Simulation summary

Calculations on iridium substituting for vanadium in beta-AgVO₃ (space group Cm) with the study of a defect (r²SCAN, against HSE06's band edges) yield a defect formation energy for a midgap Fermi level, minimized over the allowed atomic chemical potentials of 1.86 eV.
With the study of a defect (r²SCAN, against HSE06's band edges), we obtain for cobalt substituting for silicon in Cu₂ZnSiTe₂S₂ (space group C2) a defect formation energy for a midgap Fermi level, minimized over the allowed atomic chemical potentials of 1.33 eV.
Calculations on a silver interstitial defect in double perovskite La₂MgTiO₆ with the study of a defect (r²SCAN, against HSE06's band edges) yield a defect formation energy for a midgap Fermi level, minimized over the allowed atomic chemical potentials of 5.64 eV and an Ag_i formation energy (EF at midgap, elemental Ag reference) of 5.64 eV.
Calculations on a copper interstitial defect in orthorhombic Ba₂In₂O₅ with the study of a defect (r²SCAN, against HSE06's band edges) yield a defect formation energy for a midgap Fermi level, minimized over the allowed atomic chemical potentials of 1.48 eV and a Cu_i formation energy (EF at midgap, elemental Cu reference) of 1.48 eV.
With the study of a defect (r²SCAN, against HSE06's band edges), we obtain for a hydrogen interstitial defect in Tm₂O₂Te (space group I4/mmm) a defect formation energy for a midgap Fermi level, minimized over the allowed atomic chemical potentials of 1.23 eV and a formation energy of H_i⁺ at the VBM of 1.30 eV.
Calculations on Fe on Ag's site in Ag2CuAsO4 (space group P1) with the study of a defect (r²SCAN, against HSE06's band edges) yield a defect formation energy for a midgap Fermi level, minimized over the allowed atomic chemical potentials of 1.56 eV.
With the study of a defect (r²SCAN, against HSE06's band edges), we obtain for bismuth substituting for silicon in Be₂Si₂As₃P (space group C2) a defect formation energy for a midgap Fermi level, minimized over the allowed atomic chemical potentials of 1.73 eV.
Calculations on phosphorus substituting for selenium in ordered ZnTe₀.₅Se₀.₅ (space group R3m) with the study of a defect (r²SCAN+rVV10, against HSE06's band edges) yield a defect formation energy for a midgap Fermi level, minimized over the allowed atomic chemical potentials of 0.01 eV and a mid-gap defect formation energy minimised over sites and allowed chemical potentials of 0.01 eV.
Calculations on a hydrogen interstitial defect in Mg₂Ge₂As₃P (space group C2) with the study of a defect (r²SCAN, against HSE06's band edges) yield a defect formation energy for a midgap Fermi level, minimized over the allowed atomic chemical potentials of 1.56 eV.
Calculations on Sn on P's site in beta-CdP2 (space group P43212) with the study of a defect (r²SCAN, against HSE06's band edges) yield a defect formation energy for a midgap Fermi level, minimized over the allowed atomic chemical potentials of 1.15 eV and a mid-gap defect formation energy minimised over sites and allowed chemical potentials of 1.15 eV.
With the study of a defect (r²SCAN+rVV10, against HSE06's band edges), we obtain for boron substituting for carbon in C₂₂F₁₄ (space group C2/m) a defect formation energy for a midgap Fermi level, minimized over the allowed atomic chemical potentials of 3.11 eV.
Calculations on a hydrogen interstitial defect in MgSiAsP (space group I2₁2₁2₁) with the study of a defect (r²SCAN, against HSE06's band edges) yield a defect formation energy for a midgap Fermi level, minimized over the allowed atomic chemical potentials of 1.36 eV.